With optB88-vdW+SOC, we obtain for CrGe₂ in P6₂22, hexagonal (lattice parameters set to CrSi₂ values) a computed Eg^dir of 0.449 eV.
Calculations on a random alloy of GeSe0.75Te0.25 in Pnma with DFT-HSE06 yield a computed minimum direct energy gap of 1.18 eV.